Sr₂Co₂CuO₅ (Amm2, no. 38) by PET-OMat-S (machine-learned potential) -> volume of the unit cell (20 atoms) 276.9 Å³
Nb₂Cu₃Ir (P6₃/mmc, no. 194) by PBEsol -> volume of the unit cell 166.8 Å³, number of formula units Z 2, volume per atom 13.90 Å³
CsAg₂Cl₃ (Immm, no. 71) by WC -> volume of the unit cell (Z = 2) 326.4 Å³, volume per atom 27.20 Å³
La₂MnGeO₆ (Fm-3m, no. 225) by r2SCAN+U -> volume of the unit cell (40 atoms) 485.2 Å³
CuIr (P4/mmm) by PBEsol -> volume of the unit cell 25.78 Å³, number of atoms in the cell 2
tetragonal MnFeAs (P4/nmm, no. 129) by r2SCAN -> volume of the unit cell 87.78 Å³, number of atoms in the cell 6, volume per atom 14.63 Å³
SnPbSTe (R3m, no. 160) by PET-OMAD-S (machine-learned potential) -> volume of the unit cell (hexagonal axes, Z = 3) 433.8 Å³
PdPtAuZn (I4/mmm) by LDA -> volume of the unit cell (16 atoms) 231.5 Å³, volume per atom 14.47 Å³
LiAg₂As (Fm-3m, no. 225) by PBEsol -> volume of the unit cell 260.6 Å³, number of atoms in the cell 16, volume per atom 16.29 Å³
Y₂ZnAl (Fm-3m, no. 225) by OFR2 -> volume of the unit cell (16 atoms) 360.7 Å³
BaSi₂ (I4₁/amd, no. 141) by WC -> volume of the unit cell 299.1 Å³, number of formula units Z 4
α-P₄S₃ by vdW-DF-cx -> volume of the unit cell (Z = 8) 1314 Å³, volume per atom 23.47 Å³
CaMg2CdTe3Se (P1) by PBEsol -> volume of the unit cell 426.3 Å³, number of atoms in the cell 16
FeSbAs (Pmn2₁, no. 31) by r2SCAN -> volume of the unit cell (6 atoms) 104.4 Å³, volume per atom 17.39 Å³
YMg₄Pt₁₅ (P4/mmm, no. 123) by r2SCAN -> volume of the unit cell (20 atoms) 311.4 Å³
PtZn₃ (I4/mmm, no. 139) by r2SCAN -> volume of the unit cell 111.5 Å³, number of atoms in the cell 8